When wurtzite BAs (space group P63mc) is calculated with PET-OMat-S (machine-learned potential), the lattice thermal conductivity (κxx + κyy + κzz)/3 at 300 K is 837.1 W/mK, the κL (⊥ c, 300 K) is 892.6 W/mK, the c-axis phonon thermal conductivity κph at T = 300 K is 726.2 W/mK and the κl,avg (300 K, no isotope scattering) is 940.9 W/mK. As measured, BAs (cubic, F-43m) has a thermal conductivity of 1300 W/(m K). As measured, BAs (zincblende, F-43m) has a thermal conductivity of 1300 W/(m K) (single crystal, 298 K, nearly defect-free) and a thermal conductivity of 1260 W/(m K) (single crystal, 298 K, isotopically pure 10B, highest of many spots, time-domain thermoreflectance).
We ran r²SCAN, from the elastic constants on RhBO3 (space group R-3c) and found that its compressional wave speed in the polycrystal is 8.08 km s⁻¹, its transverse elastic wave velocity vt of the polycrystalline material is 4.46 km s⁻¹ and its Debye temperature θD calculated from elastic constants is 696 K.
When RhPdK2F6 (space group I4/m) is calculated with DFT (r2SCAN), the computed minimum direct band gap is 0.77 eV.
We ran DFT-PBE on L12 Al3Zr (space group Pm-3m) and found that its ΔE_mix vs. Fm-3m Zr and Fm-3m Al is -477.2 meV/atom.
When Pt3Hg2AgSe6 (space group P-3m1) is calculated with DFT (r2SCAN), the atomic volume is 21.7 Å³/atom.
When the GaInAs2 structure under an imposed strain of +1.4% is calculated with DFT-PBEsol, the energy relative to the constituent binaries is 20.0 meV/atom.
When Sc2CO (space group R-3m) is calculated with DFT (r2SCAN), the volumetric mass density is 4.09 g/cm³, the cohesive energy (E_coh) is 6.75 eV per atom and the total density of states (TDOS) at EF is 0.022 per eV per atom.
When InTh3C (space group Pm-3m) (wavelength: 450, thickness: 10) is calculated with PBEsol, from the optical spectrum, the plasma frequency ωp of the free electrons is 4.32 eV.
We ran DFT (r2SCAN) on TaW2 (space group I4/mmm) and found that its basal-plane resistivity scaling figure of merit (ρ0λ) is 9.594 10⁻¹⁶ Ω m² and its ρλ along the c-axis is 11.60 10⁻¹⁶ Ω m².
We ran DFT-PBEsol on AlScN2 (space group P-4m2) ((100)-plane biaxial strain: +1.5%, cell clamped out of plane) and found that its computed Eg is 2.11 eV.
When Cu2SrO3 (space group I41/amd) is calculated with r²SCAN linear response, the magnon velocity from linear response is 187.4 km s⁻¹.
We ran SevenNet-l3i5 (machine-learned potential) on rock salt TaC (biaxial ε∥ = -0.5%, (001) plane) and found that its lowest zone-centre optic mode frequency (negative when imaginary) is 485.1 1/cm.
We ran r²SCAN+U on Na2Al2Ti2O7 (space group P1) and found that its volumetric mass density is 3.40 g/cm³ and its E_compound − E_competing phases is 56 meV/atom.
We ran r²SCAN+rVV10 on SbTe3 (space group C2) and found that its volumetric mass density is 6.42 g/cm³, its E_compound − E_competing phases is 29 meV/atom and its cohesive energy (E_coh) is 2.60 eV per atom.
When the (100) face of T1-Mo5Si3 is calculated with DFT-PBE, the workfunction is 4.07 eV.
We ran r²SCAN+U on He2CoFeF6 (space group P4/mmm) and found that its maximum local magnetic moment is 4.06 μ_B, its magnetization is 0.00 T and its energy by which FM order is favored over the best competing order is -205 meV per magnetic atom.